| compound | symmetry | theory | result |
|---|---|---|---|
| tetragonal Gd2Cu2O2TeSe | P4mm, No. 99 | r2SCAN | d_NN(Gd–O) 2.28 Å; d_NN(Cu–Se) 2.49 Å; d_NN(Cu–Te) 2.66 Å |
| tetragonal Au4Zn4Sn | I4/m, No. 87 | r2SCAN | Zn–Zn nearest-neighbor distance 2.57 Å; d_NN(Au–Zn) 2.60 Å; d_NN(Zn–Sn) 3.02 Å |
| tetragonal Ca2Pt4InGe3 | P-4m2, No. 115 | r2SCAN | d_NN(Pt–Ge) 2.42 Å; d_NN(Pt–In) 2.65 Å; d_NN(Ca–Pt) 3.24 Å |
| monoclinic AgCuF5 | C2/m, No. 12 | r2SCAN+U+rVV10 | d_NN(Cu–F) 1.89 Å; d_NN(Ag–F) 2.03 Å |
| monoclinic Ba6Ag2O | P21/c, No. 14 | r2SCAN | d_NN(Ba–O) 2.69 Å; d_NN(Ba–Ag) 3.38 Å |
| cubic Fr2LiTlCl6 | Fm-3m, No. 225 | r2SCAN+rVV10 | d_NN(Li–Cl) 2.60 Å; d_NN(Tl–Cl) 2.60 Å; d_NN(Fr–Cl) 3.68 Å |
| hexagonal Nb2PtZn3 | P63/mmc, No. 194 | r2SCAN | Zn–Zn nearest-neighbor distance 2.43 Å; d_NN(Pt–Zn) 2.55 Å; d_NN(Nb–Zn) 2.94 Å |
| tetragonal CaY3 | P4/mmm, No. 123 | r2SCAN | Y–Y nearest-neighbor distance 3.56 Å; Ca–Ca nearest-neighbor distance 3.69 Å |
| MgPd2As | Cmcm | r2SCAN | d_NN(Pd–As) 2.52 Å; d_NN(Mg–Pd) 2.81 Å |
| hexagonal Zr6AuTe2 | P-62m, No. 189 | r2SCAN | d_NN(Zr–Au) 2.74 Å; d_NN(Zr–Te) 2.95 Å |
| rhombohedral MgFe2PdO6 | R3, No. 146 | r2SCAN+U | d_NN(Fe–O) 1.95 Å; d_NN(Pd–O) 2.01 Å; d_NN(Mg–O) 2.02 Å |
| Ca2ZnGa | P4/mmm | r2SCAN | d_NN(Ca–Ga) 3.16 Å; d_NN(Ca–Zn) 3.16 Å |